Simulation summary

monoclinic Zr$_{3}$FeCu (space group C2/m, #12)
functional: EAM (force field)
remark: doubtful: it relaxed to a cell whose proportions differ from the given one's by over 8%
unit cell volume: 353.7 Å³
number of atoms in the cell: 20

orthorhombic SrNbO$_{3}$ (space group C222$_{1}$, #20)
functional: r²SCAN
unit cell volume: 548.4 Å³
number of atoms in the cell: 40

K2NiPdF6 (space group P4/m)
functional: r²SCAN+U
conventional cell volume: 141.3 Å³
number of atoms in the cell: 10

rhombohedral NaTiSn(PO$_{4}$)$_{3}$ (space group R3c, #161)
functional: r²SCAN
volume of the conventional unit cell (hexagonal axes, Z = 6): 1410 Å³